First-principles data

crystal	space group	method	result
orthorhombic Rb$_{2}$TeOF$_{4}$	Cmcm, No. 63	r2SCAN	electrons per atom (filled shells, Rb 4p) 6.0; band centre from the valence band top (filled shells, Rb 4p) -8.17 eV; electrons per atom (filled shells, Te 5s) 1.4; band centre from the valence band top (filled shells, Te 5s) -7.08 eV; electrons per atom (filled shells, Te 5p) 1.7; band centre from the valence band top (filled shells, Te 5p) -3.60 eV
cubic TaNi$_{4}$Ir	F$\bar{4}$3m, No. 216	r2SCAN	electrons per atom (filled shells, Ta 5d) 4.1; band centre from the Fermi level (filled shells, Ta 5d) -3.20 eV; electrons per atom (filled shells, Ni 3d) 8.8; band centre from the Fermi level (filled shells, Ni 3d) -2.33 eV; electrons per atom (filled shells, Ir 5d) 8.0; band centre from the Fermi level (filled shells, Ir 5d) -3.18 eV
tetragonal Ba$_{5}$Ca$_{2}$	I4/mmm, No. 139	r2SCAN	electrons per atom (filled shells, Ba 5p) 6.0; band centre from the Fermi level (filled shells, Ba 5p) -14.65 eV
ScCu6Si2	P4/mmm	r2SCAN	electrons per atom (filled shells, Sc 3d) 2.0; band centre from the Fermi level (filled shells, Sc 3d) -2.24 eV; electrons per atom (filled shells, Cu 3d) 9.8; band centre from the Fermi level (filled shells, Cu 3d) -3.39 eV; electrons per atom (filled shells, Si 3p) 3.4; band centre from the Fermi level (filled shells, Si 3p) -4.06 eV
tetragonal La$_{2}$Pd$_{3}$InGe$_{4}$	P$\bar{4}$m2, No. 115	r2SCAN	electrons per atom (filled shells, La 5d) 2.1; band centre from the Fermi level (filled shells, La 5d) -2.60 eV; electrons per atom (filled shells, La 4f) 0.2; band centre from the Fermi level (filled shells, La 4f) -1.76 eV; electrons per atom (filled shells, Pd 4d) 9.2; band centre from the Fermi level (filled shells, Pd 4d) -3.61 eV
trigonal BiGaSe	P3m1, No. 156	r²SCAN+rVV10	electrons per atom (filled shells, Bi 6s) 1.9; band centre from the Fermi level (filled shells, Bi 6s) -10.71 eV; electrons per atom (filled shells, Bi 6p) 3.0; band centre from the Fermi level (filled shells, Bi 6p) -2.31 eV; electrons per atom (filled shells, Ga 4s) 1.1; band centre from the Fermi level (filled shells, Ga 4s) -7.02 eV
cubic La$_{21}$Mn$_{8}$Si$_{7}$C$_{12}$	Fm$\bar{3}$m, No. 225	r2SCAN	electrons per atom (filled shells, La 5d) 2.0; band centre from the Fermi level (filled shells, La 5d) -2.09 eV; electrons per atom (filled shells, La 4f) 0.2; band centre from the Fermi level (filled shells, La 4f) -1.61 eV; electrons per atom (filled shells, Mn 3d) 5.7; band centre from the Fermi level (filled shells, Mn 3d) -2.62 eV
tetragonal VAlGe	P4/nmm, No. 129	r2SCAN	electrons per atom (filled shells, Ge 4p) 3.1; band centre from the Fermi level (filled shells, Ge 4p) -4.20 eV
tetragonal Nb$_{6}$NiPd	I4/mmm, No. 139	r2SCAN	electrons per atom (filled shells, Nb 4d) 4.2; band centre from the Fermi level (filled shells, Nb 4d) -2.07 eV; electrons per atom (filled shells, Ni 3d) 8.8; band centre from the Fermi level (filled shells, Ni 3d) -2.01 eV; electrons per atom (filled shells, Pd 4d) 9.1; band centre from the Fermi level (filled shells, Pd 4d) -4.04 eV
rhombohedral Ba$_{2}$MnTiO$_{6}$	R$\bar{3}$m, No. 166	r²SCAN+U	electrons per atom (filled shells, Ba 5p) 5.9; band centre from the valence band top (filled shells, Ba 5p) -10.40 eV; electrons per atom (filled shells, Mn 3d) 4.8; band centre from the valence band top (filled shells, Mn 3d) -3.84 eV; electrons per atom (filled shells, Ti 3d) 2.0; band centre from the valence band top (filled shells, Ti 3d) -3.06 eV
monoclinic Ag$_{2}$NiRhO$_{4}$	P2/m, No. 10	r²SCAN+U	electrons per atom (filled shells, Ag 4d) 9.7; band centre from the Fermi level (filled shells, Ag 4d) -3.72 eV; electrons per atom (filled shells, Ni 3d) 8.2; band centre from the Fermi level (filled shells, Ni 3d) -3.24 eV; electrons per atom (filled shells, Rh 4d) 7.1; band centre from the Fermi level (filled shells, Rh 4d) -2.88 eV
tetragonal NbRu$_{3}$Al$_{2}$	P4/mmm, No. 123	r2SCAN	electrons per atom (filled shells, Nb 4d) 3.9; band centre from the Fermi level (filled shells, Nb 4d) -3.41 eV; electrons per atom (filled shells, Ru 4d) 7.5; band centre from the Fermi level (filled shells, Ru 4d) -2.50 eV; electrons per atom (filled shells, Al 3p) 2.0; band centre from the Fermi level (filled shells, Al 3p) -3.66 eV